First-principles data

1. Rb2SeI4 (space group I4/mmm): DFT (PBEsol) volume of the conventional unit cell (Z = 2) 630.8 Å³
2. Cr₂GaAs (space group P2₁, #4): DFT (PBEsol) volume of the conventional unit cell 104.8 Å³, number of atoms in the cell 8
3. K2La4Al3Ta2WO18 (space group P-3): hybrid DFT (HSE06) cell volume V 357.0 Å³, number of atoms in the cell 30, volume per atom 11.90 Å³
4. LaY₂In₃ (space group P4/mmm, #123): DFT (r2SCAN) volume of the unit cell 167.5 Å³, number of formula units Z 1
5. Hf₅Mg (space group P4/mmm, #123): HISS unit cell volume (6 atoms) 136.9 Å³
6. Mn5B3 (space group I4/mcm): DFT (r2SCAN) cell volume V 291.5 Å³, number of formula units Z 4
7. BiSbS₃ (space group Immm, #71): DFT (r2SCAN) cell volume 508.0 Å³, number of atoms in the cell 20, volume per atom 25.40 Å³
8. CaGeMoO6 (space group P312): rVV10 cell volume V 114.2 Å³, number of formula units Z 1
9. RbS₃Cl (space group R3m, #160): SevenNet-l3i5 (machine-learned potential) unit cell volume (hexagonal axes) 482.9 Å³, number of formula units Z 3, volume per atom 32.19 Å³
10. Pd₃GeO₈ (space group R3̄m, #166): DFT (r2SCAN) unit cell volume (hexagonal axes, Z = 3) 449.6 Å³, volume per atom 12.49 Å³
11. Sn₂Ge₃SeTe₄ (space group Imm2, #44): DFT (PBEsol) cell volume 545.4 Å³, number of formula units Z 2
12. Li2SnMoO6 (space group R3): CHGNet 0.3.0 (machine-learned potential) conventional cell volume (hexagonal axes) 354.4 Å³, number of formula units Z 3
13. NiCo₃ (space group Pm3̄m, #221): OFR2 conventional cell volume (4 atoms) 41.48 Å³
14. Mg₇Sn (space group P6̄m2, #187): DFT-LDA cell volume 174.0 Å³, number of formula units Z 1, volume per atom 21.75 Å³
15. SnGe2C2 (space group Imm2): DFT (r2SCAN) volume of the conventional unit cell 323.2 Å³, number of formula units Z 4, volume per atom 16.16 Å³
16. InCdBiBr₅Cl (space group P1, #1): DFT (r2SCAN) cell volume 319.7 Å³, number of atoms in the cell 9
17. MgNi₂Al (space group P4/mmm, #123): DFT (r2SCAN) unit cell volume (Z = 1) 50.94 Å³
18. KSnH (space group Ama2, #40): DFT-LDA volume of the unit cell 299.2 Å³, number of formula units Z 4, volume per atom 24.93 Å³
19. Y₅Zr₃N₈ (space group R3̄m, #166): DFT (r2SCAN) cell volume (hexagonal axes) 647.0 Å³, number of formula units Z 3
20. HfNb₂WN₄ (space group Pmm2, #25): PET-MAD-S 1.6 (machine-learned potential) volume of the conventional unit cell 85.29 Å³, number of atoms in the cell 8
21. C6H6N2O2Se (space group P-1): rVV10 unit cell volume 363.0 Å³, number of atoms in the cell 34
22. AgTe2S (space group Cm): rVV10 unit cell volume 218.3 Å³, number of atoms in the cell 8
23. Cu₂CSe₃ (space group P1̄, #2): r2SCAN+rVV10 unit cell volume (12 atoms) 229.6 Å³
24. LaRuSn (space group P4/nmm, #129): DFT (r2SCAN) conventional cell volume 151.9 Å³, number of atoms in the cell 6, volume per atom 25.32 Å³